DFT results

Calculations on Sn2GeSi (P-4m2) (+2.4% biaxial strain in the (001) plane) with r2SCAN yield an ε$_⊥$ (normal to the (001) plane) of -1.977 %.
Calculations on CoGeNi (P6$_3$/mmc, #194) (double counting: fixed, kelvin: 600) with PBEsol+DMFT at 600 K with a fixed double counting yield a minimum of the magnetic-ion character at the VBM and at the CBM (DMFT, 0 if gapless or if the gap is set by a wide band) of 0.0 % and an average long-lived magnetic moment of the Co atoms from DMFT of 0.5 μB.
Calculations on zinc-blende ZnS (ε$_{biax}$ = -3% in the (001) plane, all other strains zero) with PET-OMAD-S (machine-learned potential) yield an energy difference ΔE with respect to the unstrained lattice of 19.09 meV atom⁻¹ and an average in-plane normal stress (+ tensile, − compressive) of -5.670 GPa.
With PBEsol, we obtain for AgAlCu (P3m1, #156) (using the PtCuAl cell parameters) a mean nearest-neighbor separation of 2.522 angstrom and an Ag-site bond length averaged over the 12 nearest neighbours of 2.735 angstrom.